| compound | symmetry | system | functional | result |
|---|---|---|---|---|
| rutile SnO2 | P42/mnm | Sb on Sn's site next to a vacancy of O | r2SCAN | E_rel (lowest found at r = 3.61 Å, q = +3, zero at the nearest pair) -0.42 eV; E_rel (lowest found at r = 3.81 Å, q = +3, zero at the nearest pair) -0.29 eV; E_rel (lowest found at r = 4.26 Å, q = +3, zero at the nearest pair) -0.51 eV; E_rel (lowest found at r = 4.67 Å, q = +3, zero at the nearest pair) -0.29 eV; E_rel (lowest found at r = 4.83 Å, q = +3, zero at the nearest pair) -0.49 eV |
| wurtzite AlN | P63mc | Be on Al's site next to Ge on Al's site | r2SCAN | E_rel (lowest found at r = 4.37 Å, q = 0, zero at the nearest pair) 0.21 eV |